CoCuSn$_{4}$ in P4/mmm, no. 123 by DFT-r2SCAN (remark: metallic, and in good metals electrons carry most of the heat) -> κ$_{el}$ at 300 K from the Wiedemann–Franz relation 48 W/mK, ratio of bulk to shear moduli (K/G) 2.20, longitudinal sound velocity 3.97 km/s, transverse sound velocity 2.11 km/s, average acoustic velocity 2.36 km/s, θ$_{D}$ 256 K, κ$_{L}$,min 0.61 W/mK
GdHSe in P$\bar{6}$m2, no. 187 by DFT-r2SCAN -> number of 5d electrons per gadolinium atom in filled states 2.0, number of 4f electrons per gadolinium atom in filled states 7.1, occupied Gd 4f band center relative to the valence band maximum -4.38 eV, number of 1s electrons per hydrogen atom in filled states 1.2, occupied H 1s band center relative to the valence band maximum -2.96 eV, number of 4p electrons per selenium atom in filled states 4.6